Simulation summary

SrCaRu2Ge2 (P4mm)
functional: r²SCAN
imaginary part of the interband dielectric function at 3 eV: 9.7
imaginary part of the interband dielectric function at 5 eV: 8.3

SrCaAu (Pnma, #62)
functional: r²SCAN
imaginary part of the interband dielectric function at 0.5 eV: 58
imaginary part of the interband dielectric function at 0.75 eV: 34
imaginary part of the interband dielectric function at 1 eV: 23
imaginary part of the interband dielectric function at 1.25 eV: 23
imaginary part of the interband dielectric function at 1.5 eV: 21
imaginary part of the interband dielectric function at 2 eV: 10

BaMo6Te6 (P-6, #174)
functional: r2SCAN+rVV10
imaginary part of the interband dielectric function at 0.5 eV: 0.18
imaginary part of the interband dielectric function at 0.75 eV: 0.22
imaginary part of the interband dielectric function at 1 eV: 1.3
imaginary part of the interband dielectric function at 1.25 eV: 4.8
imaginary part of the interband dielectric function at 1.5 eV: 6.9
imaginary part of the interband dielectric function at 2 eV: 9.9

TiRu3Be8 (P3m1, #156)
functional: r²SCAN
imaginary part of the interband dielectric function at 3 eV: 21
imaginary part of the interband dielectric function at 5 eV: 6.9

Hf2CTe (P63/mmc)
functional: r²SCAN
imaginary part of the interband dielectric function at 0.5 eV: 39
imaginary part of the interband dielectric function at 0.75 eV: 36
imaginary part of the interband dielectric function at 1 eV: 28
imaginary part of the interband dielectric function at 1.25 eV: 25
imaginary part of the interband dielectric function at 1.5 eV: 21
imaginary part of the interband dielectric function at 2 eV: 14

Ba2CaBiO5 (Cmc2_1, #36)
functional: r²SCAN
imaginary part of the interband dielectric function at 0.5 eV: 0.00
imaginary part of the interband dielectric function at 0.75 eV: 0.00
imaginary part of the interband dielectric function at 1 eV: 0.04
imaginary part of the interband dielectric function at 1.25 eV: 0.76
imaginary part of the interband dielectric function at 1.5 eV: 0.57
imaginary part of the interband dielectric function at 2 eV: 0.36

TbAl3 (R-3m)
functional: r²SCAN
imaginary part of the interband dielectric function at 0.5 eV: 66
imaginary part of the interband dielectric function at 0.75 eV: 45
imaginary part of the interband dielectric function at 1 eV: 39
imaginary part of the interband dielectric function at 1.25 eV: 31
imaginary part of the interband dielectric function at 1.5 eV: 30
imaginary part of the interband dielectric function at 2 eV: 31

Ca4YSe5 (I4/mmm, #139)
functional: r2SCAN+rVV10
imaginary part of the interband dielectric function at 0.5 eV: 0.04
imaginary part of the interband dielectric function at 0.75 eV: 12
imaginary part of the interband dielectric function at 1 eV: 4.3
imaginary part of the interband dielectric function at 1.25 eV: 1.7
imaginary part of the interband dielectric function at 1.5 eV: 1.0
imaginary part of the interband dielectric function at 2 eV: 0.44

ZrPd6Si4 (P-6m2)
functional: r²SCAN
imaginary part of the interband dielectric function at 0.5 eV: 38
imaginary part of the interband dielectric function at 0.75 eV: 45
imaginary part of the interband dielectric function at 1 eV: 28
imaginary part of the interband dielectric function at 1.25 eV: 24
imaginary part of the interband dielectric function at 1.5 eV: 23
imaginary part of the interband dielectric function at 2 eV: 17

Ti2MnIr2CuAl2 (P-4m2, #115)
functional: r²SCAN
imaginary part of the interband dielectric function at 3 eV: 23
imaginary part of the interband dielectric function at 5 eV: 12

δ-WN (P-6m2)
functional: r²SCAN
imaginary part of the interband dielectric function at 0.5 eV: 48
imaginary part of the interband dielectric function at 0.75 eV: 47
imaginary part of the interband dielectric function at 1 eV: 34
imaginary part of the interband dielectric function at 1.25 eV: 18
imaginary part of the interband dielectric function at 1.5 eV: 9.8
imaginary part of the interband dielectric function at 2 eV: 3.6

ordered Hf1.5Ti0.5Zn (P4mm, #99)
functional: r²SCAN
imaginary part of the interband dielectric function at 0.5 eV: 25
imaginary part of the interband dielectric function at 0.75 eV: 20
imaginary part of the interband dielectric function at 1 eV: 25
imaginary part of the interband dielectric function at 1.25 eV: 24
imaginary part of the interband dielectric function at 1.5 eV: 21
imaginary part of the interband dielectric function at 2 eV: 22

Mn6GeSi (P4/mmm)
functional: r²SCAN
imaginary part of the interband dielectric function at 3 eV: 14
imaginary part of the interband dielectric function at 5 eV: 9.5

Ni3Al2 (P4/mmm, #123)
functional: r²SCAN
imaginary part of the interband dielectric function at 0.5 eV: 89
imaginary part of the interband dielectric function at 0.75 eV: 41
imaginary part of the interband dielectric function at 1 eV: 23
imaginary part of the interband dielectric function at 1.25 eV: 18
imaginary part of the interband dielectric function at 1.5 eV: 15
imaginary part of the interband dielectric function at 2 eV: 11

ordered NiRh2Ga0.5Al0.5 (P4/mmm, #123)
functional: r²SCAN
imaginary part of the interband dielectric function at 3 eV: 13
imaginary part of the interband dielectric function at 5 eV: 5.7

Hf2ZnGa (P4/mmm, #123)
functional: r²SCAN
imaginary part of the interband dielectric function at 0.5 eV: 60
imaginary part of the interband dielectric function at 0.75 eV: 36
imaginary part of the interband dielectric function at 1 eV: 39
imaginary part of the interband dielectric function at 1.25 eV: 25
imaginary part of the interband dielectric function at 1.5 eV: 18
imaginary part of the interband dielectric function at 2 eV: 19